Compound & Symmetry & System & Functional & Remark & Result \\
\hline
MgCdS2 & P3m1 & +1% biaxial strain in the (10-10) plane & HSE06 & - & average volume per atom 24.3 A^3/atom \\
Sb2O2BrCl & P4mm & - & r2SCAN+rVV10 shifted to the HSE06 gap & - & calculated absorption edge offset above Eg 1.16 eV; E_onset (direct absorption, α = 10/μm) 3.98 eV; direct optical absorption coefficient α at λ = 589 nm 0.00 per μm; theoretical maximum power conversion efficiency of a 0.5 μm thick solar cell from direct absorption 0.7 % \\
cubic Cr4 Cu1 Fe1 Se8 & F-43m, no. 216 & - & r²SCAN & - & shear modulus μ 35.5 GPa; Young's modulus 92.5 GPa; Poisson's coefficient ν 0.30; density 5.59 g/cc; bulk modulus B 78.1 GPa; universal anisotropic index 0.09 \\
triclinic Cl8 Cu2 Rb1 Sn1 & P-1, no. 2 & - & HSE06 & - & calculated Eg 1.01 eV \\
tetragonal Fe1 Mg2 Pt9 & P4/mmm, no. 123 & - & r²SCAN & - & average volume per atom 15.0 A^3/atom \\
double perovskite Sr2ScTaO6 & P21/c, no. 14 & Ti replacing Ta & r2SCAN with HSE06 band edges & further charges may be stable & no-phonon line energy for electron trapping by the defect in charge state 0 4.12 eV; reorganization energy for electron capture by the q = 0 defect 1.04 eV; mean energy of the phonons coupled to electron capture by a center of charge 0 59 meV; HR factor S, lower limit (e⁻ capture, charge state 0) 17.5; classical electron capture barrier for charge state 0 2.29 eV; Eem (radiative e⁻ capture, initial charge 0) 3.08 eV \\
tetragonal Cu1 Ga1 O3 S1 Sr2 & P4/nmm, no. 129 & mobile holes (h⁺) & r2SCAN+SOC & The undoped crystal's own electrons and holes change the coefficient by 10 μV/K or more up to 10¹⁸ per cm³ at 900 K, and the second set's often at heavier doping and lower temperature too. Those values hang on the gap, and on giving electrons and holes the same relaxation time. r2SCAN usually makes a gap too narrow. HSE06 gives these bands a gap of 2.05 eV & S at carrier concentration 1e+18 cm⁻³ and T = 900 K 674 uV/K; S at carrier concentration 1e+19 cm⁻³ and T = 900 K 502 uV/K; S at carrier concentration 1e+20 cm⁻³ and T = 900 K 304 uV/K; S at carrier concentration 1e+21 cm⁻³ and T = 900 K 110 uV/K \\
HfTaSnTe6 & P3m1 & +1.5% uniaxial strain along [1-100] & r2SCAN+D3(BJ) & - & average volume per atom 30.4 A^3/atom \\
monoclinic Cr1 N1 O5 Ta2 & Cm, no. 8 & - & r2SCAN+U & - & energy separation to the next valence band of the same spin 0.03 eV \\
orthorhombic Ga4 Mg2 Sr1 & Immm, no. 71 & - & r²SCAN & - & L* 77; colour parameter a* 1; CIELAB yellow-blue coordinate b* -1; colour coordinate C* (CIELAB) 2 \\
B6C & R-3m & at 300 K & r²SCAN & - & 50% thermal conductivity accumulation frequency 176 1/cm; 90% thermal conductivity accumulation frequency 357 1/cm \\
Ca2YMgSe4 & P2/m & - & r²SCAN & - & second-order elastic constant C44 48.1 GPa; second-order elastic constant C55 46.2 GPa; second-order elastic constant C66 39.0 GPa; second-order elastic constant C15 -10.3 GPa; second-order elastic constant C25 11.6 GPa; second-order elastic constant C35 1.6 GPa \\
hexagonal iron(III) phosphite (Fe2(HPO3)3) & P63/m, no. 176 & - & r2SCAN+U & - & ratio of bulk to shear moduli (K/G) 1.39; longitudinal elastic wave velocity (vl) 4.29 km s⁻¹; S-wave velocity VS 2.60 km s⁻¹; average speed of sound 2.87 km s⁻¹; ΘD 371 K; minimum phonon thermal conductivity 0.99 W m-1 K-1 \\
Er6Ni2Sn & Immm & - & r²SCAN & - & shortest Ni–Ni distance 2.51 Å; nearest-neighbour bond length d(Er–Ni) 2.67 Å; nearest-neighbour bond length d(Er–Sn) 3.03 Å \\
hexagonal C3 Co1 N3 Sr3 & P63/m, no. 176 & vacant Sr site, Δμ at the growth limit of lowest defect ΔHf & r2SCAN with HSE06 band edges & further charges may be stable & formation energy E_f of the defect with charge -2 for a Fermi level at the top of the valence band 3.94 eV \\
tetragonal Ge1 Mn2 W1 & I4/mmm, no. 139 & - & r²SCAN & - & mean interband ε″ (800–2500 nm) 44 \\
monoclinic Ge3 S3 Se1 Sn3 Te2 & Cm, no. 8 & - & r²SCAN & doubtful: the gap is so narrow that the bands may be inverted & directionally averaged hole effective mass (harmonic mean) 0.102 m_e \\
trigonal Al1 Mn8 W3 & P3m1, no. 156 & - & r²SCAN & - & ρλ along the worst axis 36.6 ×10⁻¹⁶ Ω m² \\
film of P63/mmc Tl(10-10) on C2/c SrSiO3(11-1) & - & - & r2SCAN+rVV10 & this method failed a lab check: work of separation & work of separation 0.38 J m⁻² \\
monoclinic Ag1 Ba3 Sn3 & C2/m, no. 12 & - & r²SCAN & - & shortest Sn–Sn distance 2.84 Å; nearest-neighbour bond length d(Ag–Sn) 2.93 Å; nearest-neighbour bond length d(Ba–Sn) 3.52 Å \\
monoclinic F4 Na2 Pd1 & P21/c, no. 14 & (11-1) facet, top layer F, then F and F, from the bulk band edges & r²SCAN & - & VBM depth below vacuum 5.86 eV \\
YSc3Rh4 & R-3m & - & r²SCAN & - & bare intraband plasma frequency ħω_p 4.75 eV; lowest plasmon energy 11.13 eV; negative of the ratio of the real to the imaginary part of the permittivity at 633 nm 0.43; solar absorptance αs (opaque) 41 %; visible transmittance T_vis at a film thickness of 10 nm 45 %; spectral extent of optical hyperbolicity 0.00 eV \\
orthorhombic S5 Sc2 & Immm, no. 71 & - & r2SCAN+rVV10 & - & density 2.46 g/cc; formation energy with respect to competing phases 266 meV per atom; E_coh 4.72 eV/atom \\
rhombohedral Co2 Pd1 Ta1 & R-3m, no. 166 & double counting: fixed, kelvin: 600 & PBEsol+DMFT at 600 K with a fixed double counting & - & proportion of states on the magnetic ions at the poorer edge of the DMFT band gap, defined as 0 if the gap is absent or set by a broad band 0.00 % \\
monoclinic tin(II) oxalate (SnC2O4) & C2/c, no. 15 & - & r2SCAN+rVV10 & without LO-TO splitting & highest optical phonon frequency at Γ 1653 1/cm \\
orthorhombic Ba5 O2 P2 & Ima2, no. 46 & conduction electrons & HSE06+SOC & - & peak τ-scaled power factor σS²/τ at 300 K 4.3 ×10¹⁰ W/(m K² s); peak τ-scaled power factor σS²/τ at 600 K 12 ×10¹⁰ W/(m K² s); peak τ-scaled power factor σS²/τ at 900 K 19 ×10¹⁰ W/(m K² s) \\
trigonal Cd3 Pd2 & P-3m1, no. 164 & - & MACE-MPA-0 (machine-learned potential) & - & bulk modulus K 70 GPa \\
AgCuHgSiTe4 & I-4 & - & r²SCAN & - & density 6.36 g/cc; formation energy with respect to competing phases 3 meV per atom; E_coh 2.76 eV/atom \\
triclinic Ag4 Se2 Te1 & P1, no. 1 & - & HSE06 & - & calculated minimum direct band gap 1.03 eV; calculated band gap with SOC 0.84 eV; calculated Eg^dir (with SOC) 0.97 eV \\
D019 Ti3Ga & P63/mmc & - & r²SCAN & - & real relative permittivity (n² − k²) at 633 nm 4.0; absorptive part ε2 of the complex permittivity for 633 nm light 24 \\
triclinic C14H18N6 & P-1, no. 2 & - & r2SCAN+rVV10 shifted to the HSE06 gap & - & RI (long-wavelength limit) 1.74; ε∞ 3.03; 589 nm refractive index 1.77; Δn (long-wavelength limit) 0.332; refractive-index anisotropy at 589 nm 0.364; Abbe value 42 \\
tetragonal In4 Sc5 Zn1 & P4/mmm, no. 123 & - & r²SCAN & - & density of states at the Fermi level 0.50 per eV per atom \\